Simulation summary

r²SCAN+rVV10 run on tin tungsten gallium oxide glass (W/(Sn+W+Ga) = 0.13, Ga/(Sn+W+Ga) = 0.08) (remark: a learned potential made the glass) finished: density ρ = 6.40 g/cm³
r²SCAN run on Zr2CO(24-1) surface (C2/c), top layer Zr2CO, then Zr2CO finished: half the trace of the surface stress tensor (tensile positive) = 3.3 N/m
r²SCAN+rVV10 run on Ca2SbBr (C2/c) finished: E_hull = 30 meV/atom, cohesive energy = 3.81 eV per atom, density ρ = 3.77 g/cm³, formation energy per atom including spin-orbit coupling = -1.629 eV per atom
r²SCAN run on PtGa (P213) finished: N(EF) = 0.21 per eV per atom
r²SCAN run on Ag2GeSeS2 (Cmc21) finished: rms displacement of Se along the a axis at 298 K = 0.194 Å, square root of the b-axis mean-square displacement of Se at 298 K = 0.112 Å, rms displacement of Se along c at 298 K = 0.111 Å, rms displacement of S along the a axis at 298 K = 0.136 Å, square root of the b-axis mean-square displacement of S at 298 K = 0.155 Å, rms displacement of S along c at 298 K = 0.169 Å
r²SCAN+U+rVV10 run on Cu2PoO4 (I41/a), (110) surface finished: E_vac − E_VBM = 5.40 eV
r²SCAN+rVV10 run on CsZr2OTe2 (P4/mmm) finished: G = 29 GPa, Young modulus = 74 GPa
r²SCAN+U ΔSCF, scaled to measurement run on BaSrSiO4 (Pnma) finished: estimated energy of the first Ce³⁺ 4f–5d absorption band = 3.93 eV
r²SCAN run on La2MnZnC (P4/mmm) finished: B0 = 70 GPa
r²SCAN+rVV10 run on C2/m Ga2O3(100) on P-42m AgIn5Se8(001) finished: interfacial work of separation = 0.376 J/m², shortest interatomic distance across the interface = 2.50 Å, interface dipole potential step ΔV = -0.0358 eV
r²SCAN run on Fe2Pd2Au (C2/m) finished: Vzz at the Fe nucleus = -4.48 ×10²¹ V/m², asymmetry parameter of the electric field gradient at Fe = 0.32, Vzz at the Pd nucleus = -1.70 ×10²¹ V/m², magnitude of CQ(Pd) = 27.2 MHz, highest Pd NQR frequency = 8.10 MHz
GGA-PBEsol run on ordered PbSe0.8Te0.2 (R3m) finished: hole eff. mass (directional harmonic avg.) = 0.500 m0